HSE gives substitutional C on the As site (C$_{\mathrm{As}}$) in K$_{3}$AlAs$_{2}$ (space group P$\bar{1}$) (site 2i at 0.37 0.28 0.65) a transition level above valence band (+2/+1) of 0.55 eV, a transition level below conduction band (+2/+1) of 0.60 eV, a transition level above valence band (+1/0) of 0.62 eV and a transition level below conduction band (+1/0) of 0.54 eV.

DD-RSH-CAM predicts that substitutional Nb on the W site (Nb$_{\mathrm{W}}$) in Mg$_{3}$WO$_{6}$ (space group R$\bar{3}$) (site 3a at 0 0 0) has a transition level above valence band (+1/0) of 1.82 eV, a transition level below conduction band (+1/0) of 4.52 eV, a transition level above valence band (0/-1) of 2.05 eV and a transition level below conduction band (0/-1) of 4.28 eV.

HSE gives F on Se's site in Ra2SrSe3 (space group P-3m1) (site 2d at 1/3 2/3 0.85) a transition level above valence band (+1/0) of 2.92 eV and a transition level below conduction band (+1/0) of 0.04 eV.

PBE0 gives the complex formed by substitutional Al on the Hf site and substitutional Ti on the Hf site (Al$_{\mathrm{Hf}}$–Ti$_{\mathrm{Hf}}$) in monoclinic hafnium oxide a transition level above valence band (0/-1) of 1.25 eV, a transition level above valence band (-1/-2) of 4.37 eV and a transition level above valence band (-2/-3) of 5.78 eV.

HSE predicts that Si on Zr's site next to Ti on Zr's site in monoclinic ZrO2 (space group P21/c) (remark: some electrons of Si_Zr–Ti_Zr(-2) may be the host's own) has a transition level above valence band (-1/-2) of 4.95 eV and a transition level below conduction band (-1/-2) of 0.26 eV.

r²SCAN with HSE06 band edges predicts that a S self-interstitial (S$_{\mathrm{i}}$) in spinel magnesium indium sulfide (remark: further charges may be stable) has a transition level above valence band (+4/+2) of 0.47 eV, a transition level below conduction band (+4/+2) of 2.28 eV, a transition level above valence band (+2/+1) of 0.56 eV, a transition level below conduction band (+2/+1) of 2.19 eV, a transition level above valence band (+1/0) of 1.00 eV and a transition level below conduction band (+1/0) of 1.75 eV.

HSE gives H in an interstitial position (H$_{\mathrm{i}}$) in gallium selenide (GaSe) (space group C2/m) a transition level above valence band (+1/-1) of 1.45 eV and a transition level below conduction band (+1/-1) of 0.71 eV.

HSE predicts that a Sn self-interstitial (Sn$_{\mathrm{i}}$) in SrSn(PO$_{4}$)$_{2}$ (space group C2/c) (remark: further charges may be stable) has a transition level above valence band (+4/+2) of 0.84 eV, a transition level below conduction band (+4/+2) of 4.98 eV, a transition level above valence band (+2/0) of 3.70 eV and a transition level below conduction band (+2/0) of 2.13 eV.

DD-RSH-CAM predicts that substitutional Ru on the C site (Ru$_{\mathrm{C}}$) in 4H-silicon carbide (site 2a at 0 0 0.19) has a transition level above valence band (+2/+1) of 0.86 eV, a transition level below conduction band (+2/+1) of 2.50 eV, a transition level above valence band (+1/0) of 1.02 eV, a transition level below conduction band (+1/0) of 2.33 eV and a transition level below conduction band (0/-1) of 0.33 eV.

r²SCAN with HSE06 band edges predicts that H in an interstitial position (H$_{\mathrm{i}}$) in Ba$_{3}$Si$_{4}$P$_{6}$ (space group P2$_{1}$/m) has a transition level above valence band (+1/0) of 1.07 eV and a transition level below conduction band (+1/0) of 0.01 eV.

HSE gives Zn vacancy in Zn2AlO2N (space group Cmc21) (remark: further charges may be stable) a transition level above valence band (+2/0) of 0.30 eV, a transition level below conduction band (+2/0) of 3.01 eV, a transition level above valence band (0/-1) of 0.81 eV, a transition level below conduction band (0/-1) of 2.50 eV, a transition level above valence band (-1/-2) of 2.67 eV and a transition level below conduction band (-1/-2) of 0.64 eV.

HSE gives N on O's site in Ge3O4 (space group P42/mbc) (site 8h at 0.1 0.62 0) (remark: further charges may be stable) a transition level above valence band (0/-1) of 0.60 eV and a transition level below conduction band (0/-1) of 2.58 eV.